| formula | symmetry | method | remark | result |
|---|---|---|---|---|
| Tl2MnBr4Cl | P4/mmm, tetragonal | r2SCAN+U+rVV10 | - | magnetic moment 4.0 μB per formula unit |
| CuNiF6 | R-3 | r2SCAN+rVV10 | the magnetic order is undecided | net magnetisation per formula unit 1.00 Bohr magnetons |
| Hf6TiMnPd4 | I4mm, tetragonal | GGA-PBEsol | not the ground state | magnetic moment 2.56 μB per formula unit |
| NbPdTe5 | Cmcm, orthorhombic | r2SCAN+rVV10 | - | magnetic moment per formula unit 0.00 μB |
| TaNbAuC | R-3m, rhombohedral | r2SCAN meta-GGA | - | total magnetic moment 0.00 μB per formula unit |
| CaGe2Cl6 | P2_1/c, monoclinic | r2SCAN+rVV10 | - | total magnetic moment 0.00 μB/formula unit |
| SrV2O6 | Pmn2_1, orthorhombic | r2SCAN+rVV10 | - | magnetic moment 0.00 μB/formula unit |
| KV3O8 | P21/m | r2SCAN+rVV10 | - | net magnetisation per formula unit 0.00 Bohr magnetons |
| K3AgAu2Bi2 | Pm, monoclinic | r2SCAN+rVV10 | - | net moment 0.00 μB/formula unit |
| Ti6PdZn | Pmna, orthorhombic | r2SCAN+rVV10 | the magnetic order is undecided | magnetic moment 0.00 μB/formula unit |
| Sc29Ta8Ag38Al5 | I-42m, tetragonal | r2SCAN meta-GGA | - | net moment per formula unit 0.00 μB |
| Cr4GeAsN2 | P-6m2, hexagonal | r2SCAN meta-GGA | - | magnetic moment 0.00 μB/formula unit |
| Ca2ZnGeO5 | Pnma, orthorhombic | r2SCAN meta-GGA | - | total magnetic moment 0.00 μB per formula unit |
| Cu2GaMnSe4 | C2, monoclinic | SOGGA11 | another spin order may be lower | total magnetic moment 4.0 μB/formula unit |
| Dy3BiO4Cl4 | P4mm, tetragonal | r2SCAN+rVV10 | 4f moments left out | total magnetic moment 0.00 μB per formula unit |
| NaMnSb | P4/nmm, tetragonal | GGA-PBE | - | net magnetic moment 0.00 μB per formula unit |
| La3SbTe3 | Cc, monoclinic | r2SCAN+rVV10 | - | magnetic moment 0.00 μB per formula unit |
| VMoSSe3 | P3m1, trigonal | r2SCAN meta-GGA | another spin order may be lower | total spin moment per formula unit 1.00 μB |
| Fe4NiPt3 | I4/mmm, tetragonal | GGA-PBEsol | another spin order may be lower | magnetic moment per formula unit 12.82 μB |
| Ge3Si13 | P1, triclinic | HSE06 hybrid DFT | - | net magnetisation per formula unit 0.00 Bohr magnetons |
| Mg3Sn | I4/mmm, tetragonal | r2SCAN meta-GGA | - | total magnetic moment 0.00 μB per formula unit |
| cubic Laves phase TaCo2 | - | GGA-PBEsol | - | total magnetic moment 0.56 μB/formula unit |
| Ruddlesden–Popper NaPrTiO4 | - | r2SCAN meta-GGA | 4f moments left out | total spin moment 0.00 μB per formula unit |
| Bi2MnFeO6 | R3 | GGA-PBEsol | another spin order may be lower | total spin moment 7.00 μB per formula unit |